r²SCAN run on Pt8Cu3AgGa4 intermetallic in Immm finished: computed bandgap energy = 0.00 eV
HSE run on RhPdZnAl intermetallic in P4mm, ε_[110] = +1.5%, uniaxial finished: minimum optical phonon frequency ω_min at the Γ point (imaginary modes negative) = 116.4 cm^-1
r²SCAN run on LaTiNbGe2 in I-4m2 finished: mean Bader atomic volume of lanthanum = 21.9 Å^3, mean Bader atomic volume of titanium = 12.7 Å^3, mean Bader atomic volume of niobium = 20.0 Å^3, mean Bader atomic volume of germanium = 24.6 Å^3
r²SCAN + SOC run on Ga3VO7 in R3m, electrons (remark: The electrons are so heavy that they may hop rather than move in bands, which the calculation assumes) finished: largest ratio of power factor to scattering time at 300 K = 20 ×10¹⁰ W/(m K² s), largest ratio of power factor to scattering time at 600 K = 18 ×10¹⁰ W/(m K² s), largest ratio of power factor to scattering time at 900 K = 14 ×10¹⁰ W/(m K² s)
r²SCAN with HSE06 band edges run on Be2Si2As3P in C2, Al on Si's site, in the growth that favours it most finished: formation energy with the Fermi level at midgap = 0.12 eV
PET-OMat-S (machine-learned potential) run on L12 FePt3 in Pm-3m, +1.6% biaxial strain in the (001) plane (remark: not the ground state) finished: minimum optical phonon frequency ω_min at the Γ point (imaginary modes negative) = 95.56 cm^-1
r²SCAN+U+rVV10 run on Fr2MnBr5 (francium manganese bromide) in I4mm finished: net spin moment = 0.50 μB/atom
r²SCAN run on tetragonal NbYO4, (112) face, top layer O, then 2 O, from the bulk band edges finished: valence band maximum below the vacuum level = 7.71 eV
r²SCAN run on Nb4CAs3 in P63/mmc, (10-10) face finished: electron work function = 4.57 eV
r²SCAN+D3(BJ) run on Rh3Zn2In intermetallic in P4/mmm finished: density of states N(E) averaged over approximately EF ± 0.2 eV = 0.366 states/eV per atom
PET-MAD-S 1.6 (machine-learned potential) run on Sr3AgPd2Zn3Ga3 in Cm finished: compression modulus = 54 GPa
r²SCAN+rVV10 run on Ni2WSe4 (nickel tungsten selenide) in I-42m finished: maximum integrated spin magnetization within an atomic sphere = 0.66 μ_B, stabilization energy of the best altermagnetic state over the best competing magnetic state = -68 meV per magnetic atom